First-principles data

We ran r²SCAN+rVV10 on C2H20CuLi2N6O22P6 (10-1) [P-1] (terminated by O (out of HNO2), with O (out of HP2O3), H (out of HO), H, O (out of HO), H, HP2O2 (out of HP2O3), HNO (out of HNO2) and O beneath) and found that its offset of occupied surface levels above the VB edge is 0.24 eV and its isotropic surface stress f (tensile positive) is -0.1 N/m. We ran r²SCAN on CuAlGeS4 (110) [I-4] (terminated by half a layer of GeS2, with CuAlS2 beneath) and found that its offset of occupied surface levels above the VB edge is 0.18 eV, its bulk CBM minus lowest unoccupied surface-state energy is 0.11 eV and its isotropic surface stress f (tensile positive) is 1.6 N/m.